Simulation summary

In4Ag2RhBa (R-3m)
functional: r²SCAN
states at the Fermi level per eV per atom of its element (Ba 5d): 0.34
states at the Fermi level per eV per atom of its element (Rh 4d): 0.51
states at the Fermi level per eV per atom of its element (Ag 4d): 0.053
states at the Fermi level per eV per atom of its element (In 5s): 0.047
states at the Fermi level per eV per atom of its element (In 5p): 0.36

In3PdIr2Y3 (P-62m)
functional: r²SCAN
states at the Fermi level per eV per atom of its element (Y 4d): 0.65
states at the Fermi level per eV per atom of its element (Ir 5d): 0.43
states at the Fermi level per eV per atom of its element (Pd 4d): 0.20
states at the Fermi level per eV per atom of its element (In 5s): 0.036
states at the Fermi level per eV per atom of its element (In 5p): 0.57

YPu5P6 (C2/m)
functional: r²SCAN
states at the Fermi level per eV per atom of its element (Y 4d): 0.16
states at the Fermi level per eV per atom of its element (Pu 6d): 0.19
states at the Fermi level per eV per atom of its element (Pu 5f): 1.80
states at the Fermi level per eV per atom of its element (P 3p): 0.056

Bi3Y8Te4Se (R-3m)
functional: r²SCAN+rVV10
states at the Fermi level per eV per atom of its element (Y 4d): 0.59
states at the Fermi level per eV per atom of its element (Bi 6s): 0.004
states at the Fermi level per eV per atom of its element (Bi 6p): 0.086
states at the Fermi level per eV per atom of its element (Te 5s): 0.005
states at the Fermi level per eV per atom of its element (Te 5p): 0.062
states at the Fermi level per eV per atom of its element (Se 4p): 0.030

GaNi4La2Sb3 (P-4m2)
functional: r²SCAN
states at the Fermi level per eV per atom of its element (La 5d): 0.50
states at the Fermi level per eV per atom of its element (La 4f): 0.092
states at the Fermi level per eV per atom of its element (Ni 3d): 0.50
states at the Fermi level per eV per atom of its element (Ga 4s): 0.071
states at the Fermi level per eV per atom of its element (Ga 4p): 0.30
states at the Fermi level per eV per atom of its element (Sb 5s): 0.026

Sc8As3P3S (R-3m)
functional: r²SCAN
states at the Fermi level per eV per atom of its element (Sc 3d): 0.55
states at the Fermi level per eV per atom of its element (As 4s): 0.001
states at the Fermi level per eV per atom of its element (As 4p): 0.063
states at the Fermi level per eV per atom of its element (P 3p): 0.053
states at the Fermi level per eV per atom of its element (S 3p): 0.011

Pt3Ni (Pmmn)
functional: r²SCAN
states at the Fermi level per eV per atom of its element (Ni 3d): 1.24
states at the Fermi level per eV per atom of its element (Pt 5d): 1.02

tricopper silicide (I4/mmm)
functional: r²SCAN
states at the Fermi level per eV per atom of its element (Cu 3d): 0.11
states at the Fermi level per eV per atom of its element (Si 3p): 0.45

Heusler InAg2Er
functional: r²SCAN
states at the Fermi level per eV per atom of its element (Er 5d): 0.71
states at the Fermi level per eV per atom of its element (Ag 4d): 0.046
states at the Fermi level per eV per atom of its element (In 5s): 0.020
states at the Fermi level per eV per atom of its element (In 5p): 0.32

InAu11Ba (C2/m)
functional: r²SCAN
states at the Fermi level per eV per atom of its element (Ba 5d): 0.34
states at the Fermi level per eV per atom of its element (Au 5d): 0.078
states at the Fermi level per eV per atom of its element (In 5s): 0.077
states at the Fermi level per eV per atom of its element (In 5p): 0.49

AlCr6V5 (Immm)
functional: r²SCAN
states at the Fermi level per eV per atom of its element (V 3d): 0.91
states at the Fermi level per eV per atom of its element (Cr 3d): 0.46
states at the Fermi level per eV per atom of its element (Al 3p): 0.29

Fe4ZnGaC2 (P-6m2)
functional: r²SCAN
states at the Fermi level per eV per atom of its element (Fe 3d): 0.28
states at the Fermi level per eV per atom of its element (Zn 3d): 0.003
states at the Fermi level per eV per atom of its element (Ga 4s): 0.004
states at the Fermi level per eV per atom of its element (Ga 4p): 0.043
states at the Fermi level per eV per atom of its element (C 2p): 0.023

InNa2 (C2221)
functional: r²SCAN
states at the Fermi level per eV per atom of its element (In 5s): 0.016
states at the Fermi level per eV per atom of its element (In 5p): 0.15

Rh3Sc2Si5 (C2/c)
functional: r²SCAN
states at the Fermi level per eV per atom of its element (Sc 3d): 0.50
states at the Fermi level per eV per atom of its element (Rh 4d): 0.39
states at the Fermi level per eV per atom of its element (Si 3p): 0.17

Ni5Ge3 (C2/c)
functional: r²SCAN
states at the Fermi level per eV per atom of its element (Ni 3d): 0.65
states at the Fermi level per eV per atom of its element (Ge 4s): 0.039
states at the Fermi level per eV per atom of its element (Ge 4p): 0.32

Al4ZnAg (C2/m)
functional: r²SCAN
states at the Fermi level per eV per atom of its element (Ag 4d): 0.064
states at the Fermi level per eV per atom of its element (Zn 3d): 0.012
states at the Fermi level per eV per atom of its element (Al 3p): 0.27

Sc2BaSb2O (P4/mmm)
functional: r²SCAN+rVV10
states at the Fermi level per eV per atom of its element (Ba 5d): 0.068
states at the Fermi level per eV per atom of its element (Sc 3d): 0.23
states at the Fermi level per eV per atom of its element (Sb 5s): 0.004
states at the Fermi level per eV per atom of its element (Sb 5p): 0.16
states at the Fermi level per eV per atom of its element (O 2p): 0.021

YZrBi (P4/nmm)
functional: r²SCAN+rVV10
states at the Fermi level per eV per atom of its element (Y 4d): 1.14
states at the Fermi level per eV per atom of its element (Zr 4d): 0.94
states at the Fermi level per eV per atom of its element (Bi 6s): 0.005
states at the Fermi level per eV per atom of its element (Bi 6p): 0.041

AlMg5Sc6 (Cmmm)
functional: r²SCAN
states at the Fermi level per eV per atom of its element (Sc 3d): 1.57
states at the Fermi level per eV per atom of its element (Al 3p): 0.23

FeMn2Cr (P4/mmm)
functional: r²SCAN
states at the Fermi level per eV per atom of its element (Cr 3d): 0.24
states at the Fermi level per eV per atom of its element (Mn 3d): 0.19
states at the Fermi level per eV per atom of its element (Fe 3d): 0.93

Co3TaTi2 (Imma)
functional: r²SCAN
states at the Fermi level per eV per atom of its element (Ti 3d): 0.74
states at the Fermi level per eV per atom of its element (Ta 5d): 0.91
states at the Fermi level per eV per atom of its element (Co 3d): 0.23

Co9ZrY2 (R-3m)
functional: r²SCAN
states at the Fermi level per eV per atom of its element (Y 4d): 0.40
states at the Fermi level per eV per atom of its element (Zr 4d): 0.95
states at the Fermi level per eV per atom of its element (Co 3d): 1.16

Al3Mn2 (I4/mmm)
functional: r²SCAN
states at the Fermi level per eV per atom of its element (Mn 3d): 0.47
states at the Fermi level per eV per atom of its element (Al 3p): 0.18

GaPt3Fe (C2/c)
functional: r²SCAN
states at the Fermi level per eV per atom of its element (Fe 3d): 0.61
states at the Fermi level per eV per atom of its element (Pt 5d): 0.31
states at the Fermi level per eV per atom of its element (Ga 4s): 0.046
states at the Fermi level per eV per atom of its element (Ga 4p): 0.21